{"compound": "InNb3", "space_group": "P4/mmm, tetragonal", "method": "r2SCAN-L", "unit cell volume [Å³]": 75.87, "number of formula units Z": 1, "volume per atom [Å³]": 18.97}
{"compound": "Ni5Se8", "space_group": "F-43m, cubic", "method": "r2SCAN", "unit-cell volume [Å³]": 967.7, "number of formula units Z": 4}
{"compound": "Cl5Cs2KOZr", "space_group": "I4mm, tetragonal", "method": "SevenNet-l3i5 (machine-learned potential)", "unit cell volume [Å³]": 641.8, "number of atoms in the cell": 20}
{"compound": "HfZrO4", "space_group": "P-4m2", "method": "LDA+U", "unit cell volume (6 atoms) [Å³]": 64.01}
{"compound": "Ba3CaSe4", "space_group": "P4/mmm, tetragonal", "method": "r2SCAN+D3(BJ)-ATM", "conventional cell volume (8 atoms) [Å³]": 271.3}
{"compound": "orthorhombic LaInO3", "space_group": "Pnma", "method": "HSE06", "volume of the conventional unit cell (Z = 4) [Å³]": 280.3, "volume per atom [Å³]": 14.01}
{"compound": "Ag2MgS4Si", "space_group": "I-4, tetragonal", "method": "HISS", "unit cell volume (Z = 2) [Å³]": 346.9}
{"compound": "NiAs-type barium monoxide", "method": "HSE06", "unit-cell volume (Z = 2) [Å³]": 81.69, "volume per atom [Å³]": 20.42}
{"compound": "LaSn2", "space_group": "Cmce, orthorhombic", "method": "PBEsol", "cell volume [Å³]": 682.3, "number of atoms in the cell": 24, "volume per atom [Å³]": 28.43}
{"compound": "MnP-type nickel germanide", "method": "PBEsol", "volume of the conventional unit cell [Å³]": 104.8, "number of atoms in the cell": 8}
{"compound": "antifluorite lithia", "method": "PBE", "cell volume V (12 atoms) [Å³]": 99.03}
{"compound": "Al2H6O7Rb2", "space_group": "Aea2, orthorhombic", "method": "r2SCAN", "unit cell volume (Z = 4) [Å³]": 808.5}
{"compound": "H7KMn2", "space_group": "Cmmm, orthorhombic", "method": "PBEsol", "unit cell volume [Å³]": 168.2, "number of formula units Z": 2}
{"compound": "GeRuTi", "space_group": "P-62m, hexagonal", "method": "MACE-MPA-0 (machine-learned potential)", "remark": "doubtful: it relaxed to a cell whose proportions differ from the given one's by over 8%", "volume of the conventional unit cell (9 atoms) [Å³]": 135.7, "volume per atom [Å³]": 15.08}
{"compound": "zinc-blende ZnSe", "method": "PBEsol", "unit cell volume (Z = 4) [Å³]": 179.2}
{"compound": "Bi4NbO7Cl3", "space_group": "Cm", "method": "r2SCAN+D4", "volume of the unit cell [Å³]": 507.6, "number of atoms in the cell": 30}
{"compound": "Al2CoZn", "space_group": "P42/mnm, tetragonal", "method": "PBE", "cell volume (16 atoms) [Å³]": 244.3}
{"compound": "AlAs3B2", "space_group": "P-3m1, trigonal", "method": "r2SCAN+D3(BJ)", "unit-cell volume (Z = 2) [Å³]": 199.0}
{"compound": "GeSb2Se2Te2", "space_group": "Imm2, orthorhombic", "method": "PBEsol", "volume of the unit cell [Å³]": 415.9, "number of atoms in the cell": 14}
{"compound": "ZnInAl10", "space_group": "C2/m", "method": "r2SCAN+D3(BJ)-ATM", "unit cell volume (Z = 2) [Å³]": 394.3}
{"compound": "Ba2O6TiZr", "space_group": "P4/mmm, tetragonal", "method": "PET-OMat-S (machine-learned potential)", "conventional cell volume [Å³]": 141.4, "number of formula units Z": 1}
{"compound": "AgGa2Mg5", "space_group": "Pbam, orthorhombic", "method": "r2SCAN", "conventional cell volume [Å³]": 309.0, "number of atoms in the cell": 16}
{"compound": "Cu3LaSn2", "space_group": "P6/mmm, hexagonal", "method": "PET-OMat-S (machine-learned potential)", "unit-cell volume (Z = 1) [Å³]": 121.4}
{"compound": "SrCaPtLi", "space_group": "Cm", "method": "HSE06", "unit-cell volume [Å³]": 735.8, "number of formula units Z": 6}
{"compound": "AsCr3P2Ru3", "space_group": "Amm2, orthorhombic", "method": "PBE", "cell volume (Z = 2) [Å³]": 247.5}
{"compound": "As4Ca4Hf", "space_group": "P-1, triclinic", "method": "r2SCAN", "cell volume V (72 atoms) [Å³]": 1869}
{"compound": "TiO2", "space_group": "Fd-3m", "method": "PBEsol", "unit-cell volume [Å³]": 580.9, "number of formula units Z": 8}
{"compound": "LaCH", "space_group": "C2/m, monoclinic", "method": "r2SCAN", "volume of the unit cell [Å³]": 196.1, "number of formula units Z": 4}
{"compound": "β-silver(I) selenide", "method": "r2SCAN+rVV10", "unit-cell volume (12 atoms) [Å³]": 235.6, "volume per atom [Å³]": 19.63}
{"compound": "HfHg2MgSe4", "space_group": "P-3m1, trigonal", "method": "PBEsol", "volume of the unit cell (Z = 1) [Å³]": 206.6, "volume per atom [Å³]": 25.83}
{"compound": "Al2As6Ga3In", "space_group": "P31m, trigonal", "method": "SevenNet-l3i5+D3(BJ) (machine-learned potential)", "unit-cell volume [Å³]": 285.3, "number of atoms in the cell": 12}
{"compound": "Al2Si2Sr", "space_group": "P-3m1, trigonal", "method": "RPBE", "unit cell volume [Å³]": 115.9, "number of atoms in the cell": 5, "volume per atom [Å³]": 23.19}